r2SCAN with HSE06 band edges run on Cd₂K₃SbO₆ [C2/m], Cd-site vacancy, at the chemical potential limit most favorable to the defect finished: formation energy (EF = Eg/2) = 2.82 eV
r2SCAN with HSE06 band edges run on anosovite-type tritantalum pentanitride, Ti on the Ta site, equilibrated with the material's decomposition phases, lattice site 4c (0, 0.2, 0.25) finished: formation energy (EF = Eg/2) = 1.78 eV
r2SCAN with HSE06 band edges run on AgAlP2S6 [Fdd2], Br on S's site, site 16b at 0.02 0.24 0.5, in the growth that favours it most (remark: further charges may be stable) finished: formation energy (EF = Eg/2) = 1.58 eV
r2SCAN+rVV10 with HSE06 band edges run on BeCd₃Se₄ [P-43m], Se-site vacancy, at the chemical potential limit most favorable to the defect finished: formation energy (EF = Eg/2) = 0.97 eV
r2SCAN with HSE06 band edges run on Al₂SrGeO₆ [C2/c], N on the O site, Wyckoff position 8f (0.14, 0.21, 0.7), at the chemical potential limit most favorable to the defect finished: formation energy (EF = Eg/2) = 3.22 eV
r2SCAN+rVV10 with HSE06 band edges run on gray elemental selenium, substitutional S impurity, at the chemical potential limit most favorable to the defect finished: formation energy (EF = Eg/2) = 0.14 eV
r2SCAN with HSE06 band edges run on Sn₂BaO₃ [C2/c], O-site vacancy, Wyckoff 4e, fractional coordinates (0, 0.63, 0.25), defect formation energy minimized over allowed chemical potentials (remark: further charges may be stable) finished: formation energy (EF = Eg/2) = 0.72 eV
r2SCAN with HSE06 band edges run on zinc-blende Ge₀.₅Si₀.₅ [F-43m], Al on the Si site, at the chemical potential limit most favorable to the defect finished: formation energy (EF = Eg/2) = 0.19 eV
r2SCAN with HSE06 band edges run on CuBi₂KS₄ [Cmc2₁], N on the S site, 4a (0, 0.27, 0.64), allowed μi giving the lowest defect ΔHf (remark: further charges may be stable) finished: formation energy (EF = Eg/2) = 3.03 eV
r2SCAN with HSE06 band edges run on Ba2MgGa2P4 [C2/m], Si on Ga's site, in the growth that favours it most finished: formation energy (EF = Eg/2) = 0.18 eV
r2SCAN with HSE06 band edges run on Mg₅B₃O₉F [Pnma], N on the O site, position 8d, fractional coordinates 0.05, 0.55, 0.74, growth limit with the lowest E_form for this defect finished: formation energy (EF = Eg/2) = 2.14 eV
r2SCAN+rVV10 with HSE06 band edges run on bismuthyl nitrate [Pcca], O-site vacancy, 4d (0.25, 0, 0.01), μi fixed by equilibrium with the decomposition products (remark: further charges may be stable) finished: formation energy (EF = Eg/2) = 2.97 eV
r2SCAN with HSE06 band edges run on Ga₂Cu₂TeS₃ [C2], F on the S site, 4c site (0.25, 0.28, 0.75), most favorable growth conditions for this defect finished: formation energy (EF = Eg/2) = 1.38 eV
r2SCAN with HSE06 band edges run on ordered Sr₀.₇₅Ca₀.₂₅O [Cmmm], Tb on the Ca site, at the chemical potential limit most favorable to the defect finished: formation energy (EF = Eg/2) = -1.73 eV
r2SCAN+rVV10 with HSE06 band edges run on rock-salt lead(II) telluride [Fm-3m], N on the Te site, at the chemical potential limit most favorable to the defect finished: formation energy (EF = Eg/2) = 2.93 eV
r2SCAN with HSE06 band edges run on BaSbO₄B [Pnma], Sn on the Sb site, at the chemical potential limit most favorable to the defect (remark: further charges may be stable) finished: formation energy (EF = Eg/2) = 0.98 eV